DFT-r2SCAN gives Ba2CaPd in #52 an energy above hull (E_hull) of 23 meV atom⁻¹, a cohesive energy of 2.92 eV per atom, a DOS at the Fermi level of 0.43 per eV per atom, a γ_bare of 4.08 mJ/(mol K²) and a ρ_calc of 3.82 g cm⁻³. DFT-r2SCAN predicts that Rh2SiY in #63 has an energy above hull (E_hull) of 0.0 meV atom⁻¹, a cohesive energy of 6.01 eV per atom, a DOS at the Fermi level of 0.40 per eV per atom, a γ_bare of 3.76 mJ/(mol K²) and a ρ_calc of 7.64 g cm⁻³.